DFT results

[DFT-PBEsol] serrabrancaite (H2MnO5P), nitrogen dopant on an oxygen site (N_O) (next to 1 P), 1 in 20 (remark: not the ground state): calculated widest gap near the Fermi level = 0.811 eV, calculated gap between filled and empty levels = 0.811 eV
[DFT-r2SCAN] Nb2O4Sr (#25): bulk modulus = 160 GPa
[DFT-r2SCAN] B2Co5GeZn2 (#127): electrons per atom (filled shells, Co 3d) = 8.0, band centre from the Fermi level (filled shells, Co 3d) = -2.00 eV, electrons per atom (filled shells, Zn 3d) = 10, band centre from the Fermi level (filled shells, Zn 3d) = -7.41 eV, electrons per atom (filled shells, Ge 4s) = 1.4, band centre from the Fermi level (filled shells, Ge 4s) = -10.10 eV
[DFT-r2SCAN] AlY2Zn3 (#44): field gradient Vzz (Al) = 2.73 ×10²¹ V/m², field gradient's asymmetry (Al) = 0.25, quadrupole coupling size (Al) = 9.66 MHz, highest NQR line (Al) = 2.86 MHz
[HSE06 + SOC] ordered Ga1.5Al0.5O3 (#148), valence-band holes: highest power factor over relaxation time (300 K) = 23 ×10¹⁰ W/(m K² s)
[DFT-r2SCAN] Cu2In2SiS6 (Cc): elastic constant (C11) = 93.1 GPa, elastic constant (C12) = 26.3 GPa, elastic constant (C13) = 30.1 GPa, elastic constant (C22) = 85.4 GPa, elastic constant (C23) = 26.2 GPa, elastic constant (C33) = 89.4 GPa
[DFT-r2SCAN] Bi2CuKS4 (100) (#36), terminated by Bi2CuKS4 over Bi2CuKS4: outer atoms move out from slab middle (K) = 0.04 Å, outer atoms move out from slab middle (Cu) = -0.62 Å, outer atoms move out from slab middle (Bi) = -0.14 Å
[DFT-PBEsol] ordered Ba0.5Sr0.5Cu2O2 (#119): mean electronic relative permittivity = 6.172, long-wavelength refractive index (mean over directions) = 2.484
[DFT-r2SCAN] SrRu2O6 (P63/mcm), at 300 K: lattice thermal conductivity within one 100 nm grain (a) = 6.3 W/(m K), lattice thermal conductivity within one 100 nm grain (b) = 6.3 W/(m K), lattice thermal conductivity within one 100 nm grain (c) = 3.1 W/(m K)
[r²SCAN+U] Cu16O32TaY7 (#5): energy above competing phases = 23 meV/atom
[DFT-HSE06] glassy Zr33.33O66.67, calcium interstitial (Ca_i), mean over sites (remark: this method missed its lab check; a learned potential made the glass; only 1 of 6 sites gave a value): vertical level above valence band (charge +1 to +2) = 3.41 eV, vertical level below conduction band (charge +1 to +2) = 1.74 eV
[r²SCAN+rVV10] InSiS3 (P-31m): bulk modulus = 36 GPa
[r²SCAN+rVV10] BaYMnTe4 (P21/m): band centre from the valence band top (filled shells, Te 5s) = -10.98 eV, electrons per atom (filled shells, Te 5p) = 4.8, band centre from the valence band top (filled shells, Te 5p) = -2.56 eV
[r²SCAN+rVV10] Br2Gd2Si (#164): net moment = 0.00 μB per atom
[SCAN] YMoB4 (P6/mmm): density of states within about 0.2 eV of the Fermi level = 0.274 states/eV per atom
[DFT (LDA)] Ga2LaSc (#123): lowest optical phonon at the zone centre (negative if imaginary) = 89.97 cm⁻¹